Computed values

When InAlNAs (space group #156) is calculated with MACE-MPA-0 (machine-learned potential), the volume of the unit cell is 76.70 Å³ and the number of atoms in the cell is 4.
When MgRh2Zn6 (space group #12) is calculated with r²SCAN, the unit cell volume (Z = 2) is 251.6 Å³.
When Sc4SnAsTe2 (space group #10) is calculated with r²SCAN, the volume of the conventional unit cell (Z = 1) is 194.8 Å³.
When HgVF6 (space group P42/mcm) is calculated with PBE+U, the conventional cell volume is 213.3 Å³ and the number of formula units Z is 2.
When scheelite thorium germanate is calculated with HSE06, the cell volume V is 304.3 Å³ and the number of atoms in the cell is 24.
When Y3PdZn2 (space group #164) is calculated with LDA, the cell volume (Z = 1) is 124.1 Å³.
We ran HSE06 on orthorhombic cesium lead bromide and found that its unit cell volume is 822.4 Å³ and its number of atoms in the cell is 20.
We ran r2SCAN+rVV10 on CsZnInI4 (space group #11) and found that its unit cell volume (14 atoms) is 573.9 Å³.
We ran PBE on Ti3Nb (space group #44) and found that its unit cell volume (Z = 2) is 140.3 Å³.
When FeIr3Ga2 (space group P-3m1) is calculated with PBE, the cell volume (6 atoms) is 84.30 Å³ and the volume per atom is 14.05 Å³.
When dhcp Al (space group P63/mmc) is calculated with CHGNet 0.3.0 (machine-learned potential), the cell volume is 66.34 Å³ and the number of atoms in the cell is 4.
We ran PBEsol on NbN (space group Fm-3m) and found that its volume of the unit cell is 85.90 Å³ and its number of formula units Z is 4.